* hafnium vanadium iridium oxide HfV$_{2}$IrO$_{8}$ (C2/m): PBE volume of the conventional unit cell 260.9 Å³, number of formula units Z 2
* LuOPZn (R$\bar{3}$m): r²SCAN+D3(BJ) volume of the conventional unit cell (hexagonal axes) 372.1 Å³, number of formula units Z 6
* titanium niobium tin sulfide TiNbSnS$_{6}$ (P$\bar{3}$1c): rev-vdW-DF2 volume of the conventional unit cell 375.7 Å³, number of atoms in the cell 18
* Ti2Pt2NiCuAl2 (P-4m2): r2SCAN volume of the conventional unit cell (Z = 1) 112.8 Å³